First-principles data

formula, symmetry, method, remark, result
W2Mo, I4/mmm, PET-OMat-S (machine-learned potential), -, volume of the conventional unit cell 96.25 Å³; number of formula units Z 2
lead manganese sulfide PbMn2S6, No. 162, r2SCAN meta-GGA, not the ground state, volume of the conventional unit cell 183.8 Å³; number of atoms in the cell 9
CuCaAsN, No. 129, GGA-PBEsol, -, volume of the conventional unit cell 123.1 Å³; number of atoms in the cell 8
barium yttrium indium telluride Ba2YInTe5, No. 36, GGA-PBE, -, volume of the conventional unit cell 1344 Å³; number of atoms in the cell 36